Simulation summary

With PET-OMat-S (machine-learned potential), we obtain for ZnY4Se7 [Cm] a lowest zone-centre optic mode frequency (negative when imaginary) of -32.74 1/cm.

With DFT (PBEsol), we obtain for RuTa7 [#229] a lowest zone-centre optic mode frequency (negative when imaginary) of 88.96 1/cm.